First-principles data

optB88-vdW predicts that half-Heusler hafnium nickel tin (F-43m) has a cell volume V of 231.1 Å³ and a number of atoms in the cell of 12.
GFN1-xTB (tight binding) gives InAlP$_2$ (P3m1) a cell volume V of 95.25 Å³ and a number of formula units Z of 1.